First-principles data

Compound  Symmetry  Case  Functional  Remark  Result
YCuZnAs2  P3m1  electrons  HSE06 with spin–orbit coupling  -  thermopower S with 1e+18 carriers/cm³ at 300 K -501 uV/K; thermopower S with 1e+19 carriers/cm³ at 300 K -305 uV/K; thermopower S with 1e+20 carriers/cm³ at 300 K -133 uV/K; thermopower S with 1e+21 carriers/cm³ at 300 K -61 uV/K
AuSbO3  C2/m  n-type conduction  HSE06 with spin–orbit coupling  -  thermopower S with 1e+18 carriers/cm³ at 300 K -387 uV/K; thermopower S with 1e+19 carriers/cm³ at 300 K -197 uV/K; thermopower S with 1e+20 carriers/cm³ at 300 K -62 uV/K
LaCaNS  R3m  p-type conduction  r²SCAN with spin–orbit coupling  -  thermopower S with 1e+18 carriers/cm³ at 300 K 760 uV/K; thermopower S with 1e+19 carriers/cm³ at 300 K 562 uV/K; thermopower S with 1e+20 carriers/cm³ at 300 K 364 uV/K; thermopower S with 1e+21 carriers/cm³ at 300 K 177 uV/K
Zn3WN4  Pmn21  holes  r²SCAN with spin–orbit coupling  -  thermopower S with 1e+18 carriers/cm³ at 300 K 543 uV/K; thermopower S with 1e+19 carriers/cm³ at 300 K 346 uV/K; thermopower S with 1e+20 carriers/cm³ at 300 K 167 uV/K; thermopower S with 1e+21 carriers/cm³ at 300 K 80 uV/K
GaBiSrO4  Cmcm  n-type conduction  HSE06 with spin–orbit coupling  -  thermopower S with 1e+18 carriers/cm³ at 300 K -443 uV/K; thermopower S with 1e+19 carriers/cm³ at 300 K -250 uV/K; thermopower S with 1e+20 carriers/cm³ at 300 K -91 uV/K; thermopower S with 1e+21 carriers/cm³ at 300 K -27 uV/K
ordered WSe1.5S0.5  P-6m2  p-type conduction  r²SCAN with spin–orbit coupling  The undoped crystal's own electrons and holes change the coefficient by 10 μV/K or more up to 10¹⁸ per cm³ at 600 K and up to 10¹⁹ at 900 K, and the second set's often at heavier doping and lower temperature too. Those values, of which some even have their sign reversed, hang on the gap, and on giving electrons and holes the same relaxation time. r2SCAN usually makes a gap too narrow. HSE06 gives these bands a gap of 0.77 eV  thermopower S with 1e+18 carriers/cm³ at 300 K 538 uV/K; thermopower S with 1e+19 carriers/cm³ at 300 K 341 uV/K; thermopower S with 1e+20 carriers/cm³ at 300 K 156 uV/K; thermopower S with 1e+21 carriers/cm³ at 300 K 30 uV/K
UCdSr2O6  P2_1/c  p-type conduction  r²SCAN with spin–orbit coupling  -  thermopower S with 1e+18 carriers/cm³ at 300 K 665 uV/K; thermopower S with 1e+19 carriers/cm³ at 300 K 467 uV/K; thermopower S with 1e+20 carriers/cm³ at 300 K 275 uV/K; thermopower S with 1e+21 carriers/cm³ at 300 K 118 uV/K
SnCa3Te4  P4/mmm  n-type conduction  HSE06 with spin–orbit coupling  -  thermopower S with 1e+18 carriers/cm³ at 300 K -382 uV/K; thermopower S with 1e+19 carriers/cm³ at 300 K -194 uV/K; thermopower S with 1e+20 carriers/cm³ at 300 K -66 uV/K